With DFT-HSE06, we obtain for the calcium iridium gallium nitride Ca2IrGaN (P4/mmm, #123) a unit cell volume (Z = 1) of 95.34 Å³. With DFT-PBE, we obtain for the Tm-V-Fe compound TmV2Fe10 (Immm, #71) a volume of the conventional unit cell (Z = 2) of 331.5 Å³ and a volume per atom of 12.75 Å³. Calculations on the Pt-Cd compound Pt3Cd (Pm-3m, #221) with vdW-DF2 yield a cell volume V (4 atoms) of 73.44 Å³. Calculations on the magnesium zinc arsenide MgZn2As2 (C2/m, #12) with SevenNet-0 (machine-learned potential) yield a volume of the conventional unit cell (10 atoms) of 197.2 Å³. With DFT-PBE, we obtain for the Gd-Pt compound Gd2Pt11 (P6/mmm, #191) a cell volume V (13 atoms) of 231.1 Å³. Calculations on ordered Na0.25Li0.75F (Pm-3m, #221) with DFT (LDA) yield a unit cell volume (8 atoms) of 70.72 Å³ and a volume per atom of 8.840 Å³. Calculations on yttrium monocarbide (Cmcm, #63) with DFT-HSE06 yield a unit cell volume (Z = 4) of 128.2 Å³. With DFT-r2SCAN, we obtain for the Ti-W compound TiW3 (Immm, #71) a unit cell volume (Z = 2) of 126.7 Å³ and a volume per atom of 15.84 Å³. Calculations on LaBi5Sb2S12 (P21/m, #11) with r²SCAN+rVV10 yield a cell volume V of 997.6 Å³, a number of formula units Z of 2 and a volume per atom of 24.94 Å³. Calculations on Ag3SiO4 (R3c, #161) with DFT-HSE06 yield a conventional cell volume (hexagonal axes) of 640.3 Å³ and a number of atoms in the cell of 48. With DFT-r2SCAN, we obtain for the V-Mn-Co compound V6Mn5Co (Immm, #71) a unit cell volume of 306.5 Å³ and a number of formula units Z of 2. With r²SCAN+rVV10, we obtain for T′-neodymium cuprate a cell volume V of 189.3 Å³, a number of formula units Z of 2 and a volume per atom of 13.52 Å³. With r²SCAN+D3(BJ)-ATM, we obtain for BaZrSb2O8 (P-3m1) a volume of the conventional unit cell (12 atoms) of 213.9 Å³. Calculations on AgPbSeI (R3m, #160) with DFT-r2SCAN yield a conventional cell volume (hexagonal axes) of 353.0 Å³ and a number of formula units Z of 3. Calculations on the Ti-Zn-In compound Ti3Zn2In2 (Cmmm, #65) with DFT-r2SCAN yield a unit-cell volume of 249.8 Å³ and a number of formula units Z of 2. With DFT-PBEsol, we obtain for the Ti-V-Ir compound Ti2V2Ir (I4/mmm, #139) a unit-cell volume (Z = 2) of 141.3 Å³.